GaBP2 (space group R3m) | PET-OMat-S (machine-learned potential) | unit cell volume (hexagonal axes) 384.7 Å³ | number of atoms in the cell 24 | volume per atom 16.03 Å³
hafnium pentatelluride (space group Cmcm) | vdW-DF3-opt2 | unit-cell volume (Z = 4) 792.5 Å³
Cs2CuF4 (cesium copper fluoride) (space group Cmce) | DFT (r2SCAN) | unit cell volume 546.6 Å³ | number of formula units Z 4
Y3Pd2Ga3Ge (yttrium palladium gallium germanide) (space group P-62m) | PET-OMat-S (machine-learned potential) | unit cell volume (9 atoms) 182.9 Å³
Mo3P (space group Pm-3n) | TM | unit cell volume 113.7 Å³ | number of atoms in the cell 8 | volume per atom 14.21 Å³
ordered Sr0.25Ca0.75O (space group Pm-3m) | DFT (r2SCAN) | cell volume 117.8 Å³ | number of atoms in the cell 8 | volume per atom 14.72 Å³
RbNiRhF6 (space group Imma) | PBE+U | unit cell volume 564.8 Å³ | number of atoms in the cell 36
intermetallic FePt2Cd (space group I4/mmm) | DFT (r2SCAN) | unit cell volume (Z = 2) 124.2 Å³ | volume per atom 15.52 Å³
bismuth scandium oxide (space group R3c) | DFT (r2SCAN) | cell volume V (hexagonal axes) 413.7 Å³ | number of atoms in the cell 30 | volume per atom 13.79 Å³
ordered HgSe0.8Te0.2 (space group R3m) | DFT (r2SCAN) | volume of the unit cell (hexagonal axes, 30 atoms) 924.9 Å³
Ag2HfIn (space group Fm-3m) | DFT (r2SCAN) | volume of the unit cell (16 atoms) 303.8 Å³ | volume per atom 18.99 Å³
intermetallic Ta5V2Fe6 (space group R-3m) | DFT-PBE | unit-cell volume (hexagonal axes, 39 atoms) 545.6 Å³
NaMoS2 (sodium molybdenum sulfide) (space group P-1) | DFT (r2SCAN) | cell volume (Z = 4) 278.6 Å³
Sr2As (strontium arsenide) (space group R-3m) | r²SCAN+rVV10 | unit cell volume (hexagonal axes) 383.7 Å³ | number of atoms in the cell 9
Li4CoN2 (lithium cobalt nitride) (space group Immm) | DFT (r2SCAN) | unit-cell volume 175.6 Å³ | number of atoms in the cell 14
KMg2Cd2Sb3 (space group R-3m) | DFT-PBEsol | unit cell volume (hexagonal axes) 716.6 Å³ | number of formula units Z 3
PdSiAs (space group F-43m) | DFT-PBEsol | unit cell volume 209.3 Å³ | number of formula units Z 4
intermetallic Cr3Co7Ga6 (space group P4/mmm) | DFT (r2SCAN) | unit cell volume (16 atoms) 188.6 Å³
ZnVAsO6 (space group Cm) | DFT (r2SCAN) | unit cell volume 214.4 Å³ | number of formula units Z 2 | volume per atom 11.91 Å³
CdGaAsS (space group R3m) | DFT (r2SCAN) | volume of the conventional unit cell (hexagonal axes, Z = 3) 287.0 Å³ | volume per atom 23.92 Å³
CdSbAs (space group P3m1) | PET-OMAD-S (machine-learned potential) | cell volume V (3 atoms) 72.90 Å³ | volume per atom 24.30 Å³
AlB2As3 (space group Cm) | r²SCAN+rVV10 | volume of the unit cell (Z = 2) 198.2 Å³
La2Y2PSbBi2 (space group P2/m) | PET-MAD-S 1.6 (machine-learned potential) | unit cell volume 252.2 Å³ | number of formula units Z 1
intermetallic Sc4Cu3Au (space group Pmmm) | DFT (r2SCAN) | unit-cell volume (Z = 1) 140.9 Å³